Calculated properties

[r2SCAN] TiNi4Au (F-43m, cubic) (remark: metallic, and in good metals electrons carry most of the heat): bulk over shear modulus = 2.15, longitudinal sound speed = 5.60 km/s, transverse sound speed = 3.00 km/s, mean sound speed = 3.35 km/s, Debye temperature = 433 K, minimum lattice thermal conductivity = 1.2 W/(m K)
[r2SCAN] Hf5Sn3 (P6_3/mcm, hexagonal) (remark: metallic, and in good metals electrons carry most of the heat): bulk over shear modulus = 2.25, longitudinal sound speed = 4.03 km/s, transverse sound speed = 2.13 km/s, mean sound speed = 2.38 km/s, Debye temperature = 254 K, minimum lattice thermal conductivity = 0.59 W/(m K)
[r2SCAN] Nb2Cr3Ga (R-3m, rhombohedral) (remark: metallic, and in good metals electrons carry most of the heat): bulk over shear modulus = 2.30, longitudinal sound speed = 6.55 km/s, transverse sound speed = 3.44 km/s, mean sound speed = 3.85 km/s, Debye temperature = 475 K, minimum lattice thermal conductivity = 1.3 W/(m K)
[r2SCAN+rVV10] GaV2Te4 (C2/m, monoclinic) (remark: metallic, and in good metals electrons carry most of the heat): bulk over shear modulus = 2.13, longitudinal sound speed = 3.43 km/s, transverse sound speed = 1.84 km/s, mean sound speed = 2.06 km/s, Debye temperature = 208 K, minimum lattice thermal conductivity = 0.45 W/(m K)
[r2SCAN+rVV10] Ba3SrCa2S6 (C2/m): bulk over shear modulus = 1.66, longitudinal sound speed = 4.99 km/s, transverse sound speed = 2.88 km/s, mean sound speed = 3.20 km/s, Debye temperature = 313 K, minimum lattice thermal conductivity = 0.64 W/(m K)
[r2SCAN+rVV10] HgP2 (P-3m1): bulk over shear modulus = 2.07, longitudinal sound speed = 2.97 km/s, transverse sound speed = 1.61 km/s, mean sound speed = 1.80 km/s, Debye temperature = 189 K, minimum lattice thermal conductivity = 0.43 W/(m K)
[r2SCAN] åkermanite (Ca2MgSi2O7): bulk over shear modulus = 2.40, longitudinal sound speed = 7.13 km/s, transverse sound speed = 3.69 km/s, mean sound speed = 4.13 km/s, Debye temperature = 527 K, minimum lattice thermal conductivity = 1.5 W/(m K)
[r2SCAN] MgHf3Ru2 (P4/mmm, tetragonal) (remark: metallic, and in good metals electrons carry most of the heat): bulk over shear modulus = 1.72, longitudinal sound speed = 4.55 km/s, transverse sound speed = 2.60 km/s, mean sound speed = 2.89 km/s, Debye temperature = 328 K, minimum lattice thermal conductivity = 0.79 W/(m K)
[r2SCAN] ScIn2Ga (P4/mmm, tetragonal) (remark: metallic, and in good metals electrons carry most of the heat): bulk over shear modulus = 2.51, longitudinal sound speed = 3.95 km/s, transverse sound speed = 2.01 km/s, mean sound speed = 2.26 km/s, Debye temperature = 244 K, minimum lattice thermal conductivity = 0.59 W/(m K)
[r2SCAN] YCu4In6 (I-42m) (remark: metallic, and in good metals electrons carry most of the heat): bulk over shear modulus = 2.27, longitudinal sound speed = 4.01 km/s, transverse sound speed = 2.11 km/s, mean sound speed = 2.36 km/s, Debye temperature = 259 K, minimum lattice thermal conductivity = 0.62 W/(m K)
[r2SCAN] Y7Ir2S2 (Imm2, orthorhombic) (remark: metallic, and in good metals electrons carry most of the heat): bulk over shear modulus = 2.03, longitudinal sound speed = 4.27 km/s, transverse sound speed = 2.33 km/s, mean sound speed = 2.60 km/s, Debye temperature = 268 K, minimum lattice thermal conductivity = 0.60 W/(m K)
[r2SCAN] Cu2HfS3 (P21/m): bulk over shear modulus = 2.18, longitudinal sound speed = 4.04 km/s, transverse sound speed = 2.15 km/s, mean sound speed = 2.40 km/s, Debye temperature = 268 K, minimum lattice thermal conductivity = 0.65 W/(m K)
[r2SCAN+U] Ni2MnGeO6 (R3): bulk over shear modulus = 1.87, longitudinal sound speed = 7.89 km/s, transverse sound speed = 4.41 km/s, mean sound speed = 4.90 km/s, Debye temperature = 691 K, minimum lattice thermal conductivity = 2.1 W/(m K)
[r2SCAN] La2ScNi9 (R-3m, rhombohedral) (remark: metallic, and in good metals electrons carry most of the heat): bulk over shear modulus = 2.82, longitudinal sound speed = 4.86 km/s, transverse sound speed = 2.38 km/s, mean sound speed = 2.68 km/s, Debye temperature = 328 K, minimum lattice thermal conductivity = 0.91 W/(m K)
[r2SCAN] Ca3In11 (Immm, orthorhombic) (remark: metallic, and in good metals electrons carry most of the heat): bulk over shear modulus = 4.61, longitudinal sound speed = 3.00 km/s, transverse sound speed = 1.23 km/s, mean sound speed = 1.39 km/s, Debye temperature = 138 K, minimum lattice thermal conductivity = 0.34 W/(m K)
[r2SCAN] CaAu2Sn (Fm-3m, cubic) (remark: metallic, and in good metals electrons carry most of the heat): bulk over shear modulus = 4.84, longitudinal sound speed = 2.96 km/s, transverse sound speed = 1.19 km/s, mean sound speed = 1.35 km/s, Debye temperature = 144 K, minimum lattice thermal conductivity = 0.38 W/(m K)
[r2SCAN] Ca2IrGa6 (C2/m, monoclinic) (remark: metallic, and in good metals electrons carry most of the heat): bulk over shear modulus = 1.93, longitudinal sound speed = 4.52 km/s, transverse sound speed = 2.50 km/s, mean sound speed = 2.79 km/s, Debye temperature = 313 K, minimum lattice thermal conductivity = 0.76 W/(m K)
[r2SCAN] Ca2Au2GaAl3 (Cm, monoclinic) (remark: metallic, and in good metals electrons carry most of the heat): bulk over shear modulus = 1.60, longitudinal sound speed = 4.60 km/s, transverse sound speed = 2.68 km/s, mean sound speed = 2.98 km/s, Debye temperature = 327 K, minimum lattice thermal conductivity = 0.76 W/(m K)
[r2SCAN] Zr4CoAu (P4/mcc, tetragonal) (remark: metallic, and in good metals electrons carry most of the heat): bulk over shear modulus = 4.83, longitudinal sound speed = 4.25 km/s, transverse sound speed = 1.71 km/s, mean sound speed = 1.94 km/s, Debye temperature = 213 K, minimum lattice thermal conductivity = 0.58 W/(m K)
[r2SCAN] PdGaAl4 (I41/amd) (remark: metallic, and in good metals electrons carry most of the heat): bulk over shear modulus = 1.91, longitudinal sound speed = 6.15 km/s, transverse sound speed = 3.42 km/s, mean sound speed = 3.81 km/s, Debye temperature = 436 K, minimum lattice thermal conductivity = 1.1 W/(m K)
[r2SCAN+rVV10] Sb4SiTe7 (P-3m1, trigonal): bulk over shear modulus = 1.45, longitudinal sound speed = 3.22 km/s, transverse sound speed = 1.93 km/s, mean sound speed = 2.14 km/s, Debye temperature = 202 K, minimum lattice thermal conductivity = 0.40 W/(m K)
[r2SCAN+U] cryolite-type Na3MnF6: bulk over shear modulus = 2.23, longitudinal sound speed = 5.11 km/s, transverse sound speed = 2.71 km/s, mean sound speed = 3.03 km/s, Debye temperature = 390 K, minimum lattice thermal conductivity = 1.1 W/(m K)
[r2SCAN] MgTaNbO6 (P-31c, trigonal): bulk over shear modulus = 1.97, longitudinal sound speed = 6.07 km/s, transverse sound speed = 3.34 km/s, mean sound speed = 3.72 km/s, Debye temperature = 489 K, minimum lattice thermal conductivity = 1.4 W/(m K)
[r2SCAN] AlCrRhO6 (P4_2nm, tetragonal): bulk over shear modulus = 2.09, longitudinal sound speed = 8.55 km/s, transverse sound speed = 4.62 km/s, mean sound speed = 5.15 km/s, Debye temperature = 723 K, minimum lattice thermal conductivity = 2.2 W/(m K)
[r2SCAN] La3Ag11 (Immm, orthorhombic) (remark: metallic, and in good metals electrons carry most of the heat): bulk over shear modulus = 3.91, longitudinal sound speed = 3.47 km/s, transverse sound speed = 1.51 km/s, mean sound speed = 1.71 km/s, Debye temperature = 181 K, minimum lattice thermal conductivity = 0.46 W/(m K)
[r2SCAN] Ti2FePdPt2Al2 (P-4m2) (remark: metallic, and in good metals electrons carry most of the heat): bulk over shear modulus = 3.17, longitudinal sound speed = 5.12 km/s, transverse sound speed = 2.42 km/s, mean sound speed = 2.72 km/s, Debye temperature = 332 K, minimum lattice thermal conductivity = 0.93 W/(m K)
[r2SCAN] TiFeAs (P4/nmm, tetragonal) (remark: metallic, and in good metals electrons carry most of the heat): bulk over shear modulus = 2.16, longitudinal sound speed = 5.91 km/s, transverse sound speed = 3.16 km/s, mean sound speed = 3.53 km/s, Debye temperature = 433 K, minimum lattice thermal conductivity = 1.2 W/(m K)
[r2SCAN] Ir3Cu2 (R-3m, rhombohedral) (remark: metallic, and in good metals electrons carry most of the heat): bulk over shear modulus = 2.14, longitudinal sound speed = 5.07 km/s, transverse sound speed = 2.72 km/s, mean sound speed = 3.04 km/s, Debye temperature = 381 K, minimum lattice thermal conductivity = 1.0 W/(m K)
[r2SCAN] BaCaAu2In (I-4m2, tetragonal) (remark: metallic, and in good metals electrons carry most of the heat): bulk over shear modulus = 3.17, longitudinal sound speed = 2.93 km/s, transverse sound speed = 1.38 km/s, mean sound speed = 1.55 km/s, Debye temperature = 152 K, minimum lattice thermal conductivity = 0.34 W/(m K)
[r2SCAN] B2AsP (I-42d, tetragonal): bulk over shear modulus = 1.00, longitudinal sound speed = 9.29 km/s, transverse sound speed = 6.08 km/s, mean sound speed = 6.66 km/s, Debye temperature = 851 K, minimum lattice thermal conductivity = 2.2 W/(m K)
[r2SCAN] WPdAu (P4/nmm) (remark: metallic, and in good metals electrons carry most of the heat): bulk over shear modulus = 4.61, longitudinal sound speed = 3.94 km/s, transverse sound speed = 1.62 km/s, mean sound speed = 1.83 km/s, Debye temperature = 216 K, minimum lattice thermal conductivity = 0.63 W/(m K)
[r2SCAN] Ca5ZnO6 (C2/m, monoclinic): bulk over shear modulus = 1.78, longitudinal sound speed = 7.53 km/s, transverse sound speed = 4.27 km/s, mean sound speed = 4.75 km/s, Debye temperature = 600 K, minimum lattice thermal conductivity = 1.6 W/(m K)